| Crystal | Space group | Method | Remark | Result |
|---|---|---|---|---|
| WSnCu6SeS7 | R3m | r2SCAN meta-GGA | - | direction-averaged hole mass m_h (harmonic mean) 0.452 m₀; largest normal-mode wavenumber at the simulation cell's Brillouin-zone center 438.2 1/cm; enthalpy of mixing ΔH_mix from the F-43m end members Cu6SnWSe8 and Cu6SnWS8 0.553 meV atom⁻¹ |
| TaN(10-10) [P-6m2] on Cu3TaTe4(100) | - | r2SCAN+rVV10 | - | shortest distance across the interface 1.89 Å; interface dipole Δ 0.87 eV |
| Bi2Ge2Te5 | R3m | r2SCAN+rVV10 | - | valence-band separation E_v1 − E_v2 0.49 eV |
| PtPu | R-3m | MACE-MPA-0 (machine-learned potential) | not the ground state | arithmetic mean of the Voigt and Reuss shear moduli 35.07 GPa; Young's modulus E in the Hill approximation 95.44 GPa; E − E(Cmcm) 476.7 meV atom⁻¹; Poisson's ratio (Hill) 0.361; v_L (polycrystal) 2.916 km/s; shear sound speed (polycrystalline) 1.361 km/s |
| Zr6Sb2As | Amm2 | r2SCAN meta-GGA | - | N_4d(E_F) of Zr in states/(eV·Zr atom) 1.20; N_5s(E_F) of Sb in states/(eV·Sb atom) 0.011; N_5p(E_F) of Sb in states/(eV·Sb atom) 0.12; N_4s(E_F) of As in states/(eV·As atom) 0.010; N_4p(E_F) of As in states/(eV·As atom) 0.14 |
| film of In(101) on KCl(001) (rock salt structure) | - | r2SCAN+rVV10 | this method failed a lab check: a work of adhesion's change between two substrates | separation work 0.250 J m⁻²; W_adh (upper limit 2 × metal surface energy) 0.250 J m⁻²; equilibrium contact angle 121 ° |
| ZnZr3Hf2 | P4/mmm | r2SCAN meta-GGA | - | ε_1 at 633 nm -5.4; imaginary part of the dielectric constant at a wavelength of 633 nm 21 |
| Ge2BAs | I-42d | the study of doping limits (r2SCAN, against HSE06's band edges) | - | n-type dopability limit below the conduction-band minimum (CBM) -0.12 eV; p-type Fermi level limit above E_v 0.08 eV; larger of the doping-limit offsets E_C − E_lim(n) and E_lim(p) − E_V 0.08 eV |